DFT results

r²SCAN+U run on beta-sodium manganese dioxide finished: shear modulus of elasticity = 71 GPa, elastic modulus = 173 GPa